compound  space group  theory  remark  result
Ru-Ir-Cu-Al compound Ru<sub>2</sub>IrCuAl<sub>2</sub>  P4/mmm, tetragonal  PET-MAD-S 1.6 (machine-learned potential)  -  unit cell volume 79.06 Å³; number of formula units Z 1; volume per atom 13.18 Å³
TiPdSi  P63mc  HSEsol  -  cell volume V (6 atoms) 88.23 Å³; volume per atom 14.71 Å³
CuGa4AlTe8  P-42m  r²SCAN+rVV10+SOC  -  unit cell volume (14 atoms) 417.8 Å³
CdIn<sub>2</sub>Se<sub>4</sub> (cadmium indium selenide)  I-42m, tetragonal  PET-MAD-S 1.6 (machine-learned potential)  -  unit cell volume 407.3 Å³; number of formula units Z 2; volume per atom 29.09 Å³
TmCoGa3  Pnma  r2SCAN  -  unit cell volume 332.8 Å³; number of formula units Z 4
Ca-Ir-Sn compound CaIrSn  Pnma, orthorhombic  r²SCAN+rVV10  -  volume of the unit cell 257.6 Å³; number of formula units Z 4
In<sub>2</sub>O<sub>3</sub> (indium oxide)  Pnma, orthorhombic  SevenNet-0 (machine-learned potential)  -  unit-cell volume (20 atoms) 257.1 Å³; volume per atom 12.86 Å³
Zn-Pd-Al compound ZnPdAl<sub>2</sub>  Fm-3m, cubic  PBE  -  unit cell volume 240.5 Å³; number of formula units Z 4
V<sub>2</sub>O<sub>5</sub> (vanadium oxide)  Pbam, orthorhombic  PET-MAD-S 1.6 (machine-learned potential)  -  conventional cell volume (Z = 2) 194.6 Å³
NbNi<sub>2</sub>Si<sub>2</sub> (niobium nickel silicide)  I4/mmm, tetragonal  PET-OMat-S (machine-learned potential)  -  cell volume 129.9 Å³; number of atoms in the cell 10
AlB<sub>7</sub>P<sub>8</sub>  P-6m2, hexagonal  PBE+D3(BJ)  -  unit cell volume (Z = 1) 268.3 Å³
MgS  P63mc  LDA  -  unit cell volume 269.7 Å³; number of formula units Z 6
Cd2Mg2S3Se  Pmm2  HISS+SOC  -  unit cell volume (8 atoms) 196.6 Å³
K2PtCl6-type Rb<sub>2</sub>TiCl<sub>6</sub>  -  r2SCAN  -  unit cell volume 1002 Å³; number of formula units Z 4; volume per atom 27.84 Å³
TbMg2Ru  P4mm  r2SCAN  -  unit cell volume 167.1 Å³; number of formula units Z 2
Cs<sub>2</sub>MnBr<sub>4</sub> (cesium manganese bromide)  I4/mmm, tetragonal  r²SCAN+rVV10  not the ground state  unit cell volume (Z = 2) 504.4 Å³